At the HSE06 level, C on Si's site next to Te on Si's site in diamond cubic Si (space group Fd-3m) (remark: shallow levels aren't counted) shows a highest stable charge of 1 e and a lowest stable charge of 0 e.
At the HSE06 level, the arsenic-fluorine pair (As_N–F_N) in gallium mononitride (remark: shallow levels aren't counted) shows a highest stable charge of 2 e and a lowest stable charge of 0 e.
At the HSE06 level, the lanthanum-lanthanum pair (La_Hf–La_Hf) in hafnium zirconate (space group Pc, No. 7) (long-range-ordered alloy) (remark: the host may rearrange around La_Hf–La_Hf(+2); La_Hf–La_Hf can rearrange into a lower defect; shallow levels aren't counted) shows a highest stable charge of 2 e.
At the HSE06 level, the tungsten-vacancy pair (W_In–Va_Ga) in indium gallium zinc oxide (space group P2/m, No. 10) (long-range-ordered alloy) (remark: W_In–v_Ga can rearrange into a lower defect; shallow levels aren't counted) shows a highest stable charge of 2 e and a lowest stable charge of -1 e.
At the HSE06 level, the copper-indium pair (Cu_Ga–In_Ga) in gallium monoarsenide (remark: shallow levels aren't counted) shows a highest stable charge of 0 e and a lowest stable charge of -2 e.
At the HSE06 level, N on C's site next to P on C's site in C (space group Fd-3m) (remark: shallow levels aren't counted) shows a highest stable charge of 2 e and a lowest stable charge of 0 e.
According to HSE06, a vacant aluminum site in aluminium nitride (remark: v_Al can rearrange into a lower defect; shallow levels aren't counted) has a highest stable charge of 1 e and a lowest stable charge of -3 e.
At the HSE06 level, the aluminum-hydrogen pair (Al_Si–H_i) in β-trisilicon tetranitride (space group P63/m, No. 176) (remark: shallow levels aren't counted) shows a highest stable charge of 0 e and a lowest stable charge of -2 e.